Simulation summary

compound & symmetry & functional & result \\
\hline
SrZnMnF$_{6}$ & P312, No. 149 & r2SCAN+U & rms displacement of Sr along c at 298 K 0.087 angstrom; 298 K rms displacement ⟨u_⊥c²⟩^(1/2) of strontium atoms 0.110 angstrom; rms displacement of Zn along c at 298 K 0.119 angstrom; 298 K rms displacement ⟨u_⊥c²⟩^(1/2) of zinc atoms 0.095 angstrom; rms displacement of Mn along c at 298 K 0.119 angstrom; 298 K rms displacement ⟨u_⊥c²⟩^(1/2) of manganese atoms 0.096 angstrom \\
ZrTa(PO$_{4}$)$_{3}$ & R3c, No. 161 & r2SCAN meta-GGA & rms displacement of Zr along c at 298 K 0.072 angstrom; 298 K rms displacement ⟨u_⊥c²⟩^(1/2) of zirconium atoms 0.067 angstrom; rms displacement of Ta along c at 298 K 0.066 angstrom; 298 K rms displacement ⟨u_⊥c²⟩^(1/2) of tantalum atoms 0.061 angstrom; rms displacement of P along c at 298 K 0.080 angstrom; 298 K rms displacement ⟨u_⊥c²⟩^(1/2) of phosphorus atoms 0.072 angstrom \\
MnP-type PdSi & Pnma, No. 62 & r2SCAN meta-GGA & Pd a-axis RMS displacement at 298 K 0.068 angstrom; root-mean-square displacement of palladium atoms along b at 298 K 0.082 angstrom; rms displacement of Pd along c at 298 K 0.069 angstrom; Si a-axis RMS displacement at 298 K 0.075 angstrom; root-mean-square displacement of silicon atoms along b at 298 K 0.077 angstrom; rms displacement of Si along c at 298 K 0.074 angstrom \\
FeRh$_{2}$Se$_{4}$ & C2/m, No. 12 & r2SCAN meta-GGA & Fe a-axis RMS displacement at 298 K 0.096 angstrom; root-mean-square displacement of iron atoms along b at 298 K 0.114 angstrom; rms displacement of Fe along c at 298 K 0.115 angstrom; Rh a-axis RMS displacement at 298 K 0.085 angstrom; root-mean-square displacement of rhodium atoms along b at 298 K 0.071 angstrom; rms displacement of Rh along c at 298 K 0.069 angstrom \\
ordered WSe$_{0.5}$S$_{1.5}$ & Pm, No. 6 & r2SCAN+rVV10 & W a-axis RMS displacement at 298 K 0.056 angstrom; root-mean-square displacement of tungsten atoms along b at 298 K 0.056 angstrom; rms displacement of W along c at 298 K 0.072 angstrom; Se a-axis RMS displacement at 298 K 0.069 angstrom; root-mean-square displacement of selenium atoms along b at 298 K 0.068 angstrom; rms displacement of Se along c at 298 K 0.077 angstrom \\
La$_{3}$InCrS$_{7}$ & P1, No. 1 & r2SCAN meta-GGA & La a-axis RMS displacement at 298 K 0.115 angstrom; root-mean-square displacement of lanthanum atoms along b at 298 K 0.094 angstrom; rms displacement of La along c at 298 K 0.093 angstrom; In a-axis RMS displacement at 298 K 0.088 angstrom; root-mean-square displacement of indium atoms along b at 298 K 0.114 angstrom; rms displacement of In along c at 298 K 0.113 angstrom \\
K$_{4}$P$_{2}$O$_{6}$·4H$_{2}$O & Cc, No. 9 & r2SCAN meta-GGA & P a-axis RMS displacement at 298 K 0.113 angstrom; root-mean-square displacement of phosphorus atoms along b at 298 K 0.108 angstrom; rms displacement of P along c at 298 K 0.110 angstrom; O a-axis RMS displacement at 298 K 0.151 angstrom; root-mean-square displacement of oxygen atoms along b at 298 K 0.152 angstrom; rms displacement of O along c at 298 K 0.153 angstrom \\
MnCo$_{5}$Ga$_{4}$ & P4/mmm, No. 123 & r2SCAN meta-GGA & rms displacement of Mn along c at 298 K 0.060 angstrom; 298 K rms displacement ⟨u_⊥c²⟩^(1/2) of manganese atoms 0.061 angstrom; rms displacement of Co along c at 298 K 0.066 angstrom; 298 K rms displacement ⟨u_⊥c²⟩^(1/2) of cobalt atoms 0.068 angstrom; rms displacement of Ga along c at 298 K 0.065 angstrom; 298 K rms displacement ⟨u_⊥c²⟩^(1/2) of gallium atoms 0.066 angstrom \\
Ca2B2O5 & P21/c & r2SCAN meta-GGA & Ca a-axis RMS displacement at 298 K 0.083 angstrom; root-mean-square displacement of calcium atoms along b at 298 K 0.085 angstrom; rms displacement of Ca along c at 298 K 0.082 angstrom; B a-axis RMS displacement at 298 K 0.088 angstrom; root-mean-square displacement of boron atoms along b at 298 K 0.077 angstrom; rms displacement of B along c at 298 K 0.078 angstrom \\
Mn$_{2}$VF$_{6}$ & P4$_{2}$/mnm, No. 136 & r2SCAN+U & rms displacement of Mn along c at 298 K 0.081 angstrom; 298 K rms displacement ⟨u_⊥c²⟩^(1/2) of manganese atoms 0.096 angstrom; rms displacement of V along c at 298 K 0.076 angstrom; 298 K rms displacement ⟨u_⊥c²⟩^(1/2) of vanadium atoms 0.085 angstrom; rms displacement of F along c at 298 K 0.099 angstrom; 298 K rms displacement ⟨u_⊥c²⟩^(1/2) of fluorine atoms 0.125 angstrom \\
ZnV2O6 & Pbcn & r2SCAN meta-GGA & O a-axis RMS displacement at 298 K 0.078 angstrom; root-mean-square displacement of oxygen atoms along b at 298 K 0.082 angstrom; rms displacement of O along c at 298 K 0.075 angstrom \\
K$_{6}$CoSe$_{4}$ & P6$_{3}$mc, No. 186 & r2SCAN+rVV10 & rms displacement of K along c at 298 K 0.165 angstrom; 298 K rms displacement ⟨u_⊥c²⟩^(1/2) of potassium atoms 0.151 angstrom; rms displacement of Co along c at 298 K 0.128 angstrom; 298 K rms displacement ⟨u_⊥c²⟩^(1/2) of cobalt atoms 0.115 angstrom; rms displacement of Se along c at 298 K 0.137 angstrom; 298 K rms displacement ⟨u_⊥c²⟩^(1/2) of selenium atoms 0.127 angstrom \\
PbZrO$_{3}$ & P2$_{1}$/c, No. 14 & r2SCAN meta-GGA & Pb a-axis RMS displacement at 298 K 0.105 angstrom; root-mean-square displacement of lead atoms along b at 298 K 0.091 angstrom; rms displacement of Pb along c at 298 K 0.095 angstrom; Zr a-axis RMS displacement at 298 K 0.082 angstrom; root-mean-square displacement of zirconium atoms along b at 298 K 0.066 angstrom; rms displacement of Zr along c at 298 K 0.071 angstrom \\
CuMnAsS4 & Imma & r2SCAN meta-GGA & Cu a-axis RMS displacement at 298 K 0.105 angstrom; root-mean-square displacement of copper atoms along b at 298 K 0.109 angstrom; rms displacement of Cu along c at 298 K 0.104 angstrom; Mn a-axis RMS displacement at 298 K 0.089 angstrom; root-mean-square displacement of manganese atoms along b at 298 K 0.085 angstrom; rms displacement of Mn along c at 298 K 0.081 angstrom \\
CdPt$_{3}$O$_{6}$ & Cmmm, No. 65 & r2SCAN meta-GGA & O a-axis RMS displacement at 298 K 0.064 angstrom; root-mean-square displacement of oxygen atoms along b at 298 K 0.065 angstrom; rms displacement of O along c at 298 K 0.071 angstrom \\
YCuSe$_{2}$ & C2/m, No. 12 & r2SCAN meta-GGA & Y a-axis RMS displacement at 298 K 0.097 angstrom; root-mean-square displacement of yttrium atoms along b at 298 K 0.085 angstrom; rms displacement of Y along c at 298 K 0.089 angstrom; Cu a-axis RMS displacement at 298 K 0.119 angstrom; root-mean-square displacement of copper atoms along b at 298 K 0.119 angstrom; rms displacement of Cu along c at 298 K 0.128 angstrom \\